Simulation summary

According to PBEsol+DMFT, SnB2MoO6 (space group R-3) has a largest lasting moment of a d shell in the paramagnet of 1.846 μB and a largest instantaneous moment of a d shell of 2.180 μB. At the r2SCAN+U level, Sr3NiNb2O9 (strontium nickel niobate) (space group P-3m1) shows a distance to the next valence band of its spin of 0.03 eV. At the r2SCAN level, CuAl (space group P4/nmm) shows a states at the Fermi level per eV per atom of its element (Cu 3d) of 0.074 and a states at the Fermi level per eV per atom of its element (Al 3p) of 0.20. At the r2SCAN level, Ta2Pd3Pt2 (space group C2/m) shows an interband ε2 (3 eV) of 28 and an interband ε2 (5 eV) of 11. At the vdW-DF3-opt1 level, Hf4Ru5Li (space group P4/mmm) shows a volume of 15.8 Å³ per atom. At the r2SCAN level, MgGeP2 (magnesium germanium diphosphide) (space group P-4m2) shows a volume of 22.0 Å³ per atom. At the HSEsol level, BaPdZnIn (space group R3m) shows a density of states within about 0.2 eV of the Fermi level of 0.470 states/eV per atom and a mean Fermi velocity of 5.479 10⁵ m/s. At the r2SCAN level, Ti2IrIn (space group P4/mmm) shows a log moment slope with log volume of 1.44 and a hydrostatic bulk modulus of 140 GPa. At the r2SCAN level, delafossite copper(I) gallium oxide (remark: the highest of several in any direction) shows a LO phonon at Γ of 757 cm⁻¹. According to r2SCAN + SOC, valence-band holes in Sr2Al2SiO7 (space group P21) (remark: The holes are so heavy that they may hop rather than move in bands, which the calculation assumes) has a Seebeck coefficient at 300 K (doping 1e+18 per cm³) of 735 μV/K, a Seebeck coefficient at 300 K (doping 1e+19 per cm³) of 536 μV/K, a Seebeck coefficient at 300 K (doping 1e+20 per cm³) of 339 μV/K and a Seebeck coefficient at 300 K (doping 1e+21 per cm³) of 149 μV/K. At the r2SCAN, against HSE06's band edges level, Na on Cd's site in CdZnS2 (space group P-4m2) shows a defect's acceptor level, above the valence-band top of 0.45 eV and a defect's deepest level, from the nearer band edge of 0.45 eV. According to r2SCANh, Sr4TiSn5O16 (space group Cm) has a net magnetic moment of 0.00 μB per atom. At the TM level, Mn at the Ni position (Mn_Ni) in Sc3Ni2Ga (space group P4/mmm) (1 in 8) shows a density of states within about 0.4 eV of the Fermi level of 0.664 states/eV per atom. In experiments on NbS2 (P63/mmc), the density is 4.41 g/cm³ (hexagonal). According to r2SCAN+rVV10, 2H-NbS2 (space group P63/mmc) (remark: elastically unstable) has a density of 4.09 g/cm³. According to r2SCAN, Y4Mn3Co3Al2 (space group C2/m) has a density of 5.69 g/cm³, an energy above competing phases of 99 meV/atom, a cohesive energy of 4.15 eV/atom and a states at Fermi level of 0.71 per eV per atom. At the r2SCAN level, the 121Sb Mössbauer spectrum of Sb3O7 (space group Imma) shows a mean isomer shift against InSb of 4.34 mm/s. At the r2SCAN+U level, a random alloy of CaV0.625Zr0.375O3 (space group Pnma) shows a mean sizes of spin moments in atomic spheres (V) of 0.77 μB. At the G0W0@r2SCAN level, Ti6Si2B (space group P-62m) shows a lifetime of electrons at 2 eV by G0W0 of 5.2 fs, an inelastic mean free path of electrons at 2 eV by G0W0 of 0.9 nm, an inelastic mean free path of electrons at 5 eV by G0W0 of 0.3 nm, a lifetime of holes at 2 eV by G0W0 of 4.2 fs and an inelastic mean free path of holes at 2 eV by G0W0 of 0.7 nm. At the r2SCAN + SOC level, electrons in K2SiO2(NH2)2 (space group P21/c) shows a highest power factor over relaxation time (300 K) of 2.9 ×10¹⁰ W/(m K² s), a highest power factor over relaxation time (600 K) of 8.0 ×10¹⁰ W/(m K² s) and a highest power factor over relaxation time (900 K) of 15 ×10¹⁰ W/(m K² s). At the r2SCAN+SOC level, Ru8PtRh3 (space group C2) (far pair) (remark: doubtful: it includes the strain energy of another functional's geometry) shows an interaction energy of the pair (negative for attraction) of 0.119 eV. At the r2SCAN level, NiRh4In5 (space group P4/mmm) shows a resistivity times mean free path along worst axis of 16.1 ×10⁻¹⁶ Ω m². At the r2SCAN+U level, MnTeO3 (manganese(II) tellurite) (space group Pnma) (at 300 K) shows a frequency below which heat is carried in 100 nm grains (50%) of 63 cm-1 and a frequency below which heat is carried in 100 nm grains (90%) of 267 cm-1. At the r2SCAN+rVV10 level, ScGaBr4 (space group C2/m) shows an energy above hull of 88 meV/atom, a cohesive energy of 3.62 eV/atom and a density of 3.95 g/cm³. According to r2SCAN, SrCo2As2 (space group I4/mmm) has a log moment slope with log volume of 2.14 and a hydrostatic bulk modulus of 73.5 GPa. At the r2SCAN level, Y2GaGe (space group Amm2) shows a resistivity times mean free path along worst axis of 151 ×10⁻¹⁶ Ω m². According to r2SCAN+rVV10 shifted to the HSE06 gap, YSb3S6 (space group P21/m) has a theoretical onset above band gap of 0.48 eV, an onset of direct absorption at 10 per μm of 2.62 eV, a direct absorption at 589 nm of 1.7 per μm and an efficiency of an ideal solar cell 0.5 μm thick by direct absorption of 19.4 %. According to r2SCAN, VFeCoZn (space group F-43m) has a unscreened plasma energy of free electrons of 2.89 eV, a lowest plasmon of 15.94 eV, a sunlight absorbed by an opaque piece of 40 %, a daylight through a 10 nm film of 13 % and a mean interband ε2 from 800 to 2500 nm of 40. Measurements on TlGaTe2 (I4/mcm) find a Debye temperature of 155 K (TlSe type). According to OFR2, TlGaTe2 (thallium gallium ditelluride) (space group I4/mcm) has a longitudinal speed of sound of 2.63 km/s, a transverse speed of sound of 1.47 km/s and a Debye temperature of 155 K. According to r2SCAN+rVV10, PaZrI6 (space group P-31m) has an electrons per atom (filled shells, Pa 6d) of 2.5, an electrons per atom (filled shells, Pa 5f) of 1.9, a band centre from the valence band top (filled shells, Pa 5f) of -0.82 eV, an electrons per atom (filled shells, Zr 4d) of 2.9, a band centre from the valence band top (filled shells, Zr 4d) of -3.09 eV and an electrons per atom (filled shells, I 5p) of 5.2. According to r2SCAN, Sr3Zn4Ge4 (space group Immm) has an absorption of a small sphere in water (400 to 700 nm) of 9.7 μm²/μm³ and an absorption of a small sphere in water (700 to 1350 nm) of 3.5 μm²/μm³. At the r2SCAN level, La8Cu2Ag (space group C2/m) shows a formation energy of -0.11 eV per atom. At the r2SCAN level, MgAlBO4 (space group Pnma) (at 600 K) shows a lattice thermal conductivity of 8.8 W/(m K), an isotopically pure lattice thermal conductivity of 9.0 W/(m K), a lattice thermal conductivity in 100 nm grains of 7.1 W/(m K), a lattice thermal diffusivity of 2.2 mm²/s, an isochoric heat capacity of 4.09 MJ/(m³ K) and a heat capacity weighted anharmonic linewidth percent of frequency of 2.3.